Calculations on Pt2Si3C3Sn2 (P3m1) with rVV10 yield a volume of the conventional unit cell (10 atoms) of 154.9 Å³ and a volume per atom of 15.49 Å³.

Calculations on Hf2CN (P63/mmc) with BEEF-vdW yield a unit cell volume of 99.85 Å³ and a number of formula units Z of 2.

With optB88-vdW, we obtain for PdSnSe3 (C2/m) a conventional cell volume of 553.9 Å³ and a number of atoms in the cell of 20.

Calculations on Sr2CaAlO4F (Ima2) with r2SCAN yield a unit cell volume of 482.0 Å³, a number of atoms in the cell of 36 and a volume per atom of 13.39 Å³.

Calculations on Bi12GeO20 (I23) with HSE06 yield a unit-cell volume (Z = 2) of 1064 Å³.

Calculations on RhOCl (P63mc) with r2SCAN yield a unit cell volume of 91.80 Å³ and a number of formula units Z of 2.

Calculations on monoclinic Bi2Te2O5(TeO3)2 with HSE06 yield a unit-cell volume (Z = 4) of 1085 Å³.

Calculations on Mn3TaO8 (Cmmm) with HSE06 yield a unit-cell volume (24 atoms) of 242.9 Å³.

Calculations on CsCl-type PdCa (Pm-3m) with PET-OMAD-S (machine-learned potential) yield a unit cell volume of 41.68 Å³ and a number of formula units Z of 1.

With PBEsol, we obtain for ZnIn2SiN4 (Fmm2) a unit cell volume (32 atoms) of 406.2 Å³ and a volume per atom of 12.69 Å³.

Calculations on CaTa6O16 (Pm) with r2SCAN yield a cell volume V (23 atoms) of 270.2 Å³.

Calculations on ordered In0.75Al0.25Sb (P3m1) with r2SCAN+rVV10 yield a unit cell volume (8 atoms) of 266.6 Å³ and a volume per atom of 33.33 Å³.

With LDA, we obtain for CrC2 (P6/mmm) (remark: not the ground state; doubtful) a conventional cell volume (3 atoms) of 22.99 Å³ and a volume per atom of 7.663 Å³.

Calculations on LiSO3F (C2/m) with r2SCAN+rVV10 yield a volume of the conventional unit cell of 292.2 Å³ and a number of formula units Z of 4.

With HSE06, we obtain for wurtzite-stannite Cu2HgSiS4 a volume of the unit cell (Z = 2) of 313.6 Å³ and a volume per atom of 19.60 Å³.

Calculations on Mg6Ga2N (Fm-3m) with PET-OMAD-S (machine-learned potential) yield a conventional cell volume (Z = 4) of 633.6 Å³.